Simulation summary

formula, space group, case, method, remark, surface energy per unit area [J/m2]
Hf3TiN4 (0001) surface, R-3m, "half a plane of Hf termination above N, Hf and N", r2SCAN meta-GGA, -, 2.86
Ca4BiTe2I, I4/mmm, "(100) surface, 15.8 Å film", vdW-DF2, doubtful: it includes the strain energy of another functional's geometry, 0.33
purple plague (AuAl2), Fm-3m, (100) surface, r2SCAN meta-GGA, -, 1.58
Mo2MnB2 (100) surface, P4/mbm, half a plane of Mn termination above B, r2SCAN meta-GGA, -, 3.17
A15 Mo3Ge, Pm-3n, (211) surface, r2SCAN meta-GGA, -, 2.55
MgZr5N6 (10-1) surface, C2/m, -, r2SCAN meta-GGA, -, 1.53
LiBaSb (11-24) surface, P63/mmc, -, r²SCAN+rVV10, -, 0.70
SrCo2(PO4)2 (1-11) surface, P-1, O termination above Co, r²SCAN+U, -, 0.66
La2Mn4GeSiC2 (104) surface, Amm2, -, r2SCAN meta-GGA, -, 1.49
K2U3O8(IO3)4 (010) surface, P-1, -, r2SCAN meta-GGA, -, 0.31
Sc3Hf4N8 (20-1) surface, C2/m, -, r2SCAN meta-GGA, -, 1.43
PdGa5Al3O14 (40-3) surface, Cm, -, r2SCAN meta-GGA, may be polar, 1.40